Calculated properties

Crystal & Symmetry & System & Method & Share of the heat-carrying phonons' scattering that is by four-phonon collisions at 300 K by the Boltzmann equation in r2SCAN [%] & Free path beyond which half of the heat is carried at 300 K by the Boltzmann equation in r2SCAN [nm] \\
\hline
ThGeO4 & I41/amd & temperature: 300 & r2SCAN meta-GGA & 4 & 55.9 \\
RaSn2P2 & P4_2mc, tetragonal & temperature: 300 & r2SCAN meta-GGA & 20 & 7.6 \\
orthorhombic RuTe2 & - & temperature: 300 & r2SCAN meta-GGA & 4 & 72.3 \\
Li2GeSe3 & Cmc21 & temperature: 300 & r2SCAN meta-GGA & 19 & 21.5 \\
NaSr2IO6 & P2_1/c, monoclinic & temperature: 300 & r2SCAN meta-GGA & 12 & 21.4 \\
tetragonal PbWO4 & - & temperature: 300 & r2SCAN meta-GGA & 16 & 4.8 \\
Rb2Li2TiTe4 & P42/mcm & temperature: 300 & r²SCAN+rVV10 & 16 & 11.1 \\
cotunnite-type CaF2 & - & temperature: 300 & r²SCAN+rVV10 & 15 & 4.4 \\
Pb2MgWO6 & Pmn2_1, orthorhombic & temperature: 300 & r2SCAN meta-GGA & 15 & 8.2 \\
Sr2SnSe4 & Ama2, orthorhombic & temperature: 300 & r²SCAN+rVV10 & 17 & 7.1 \\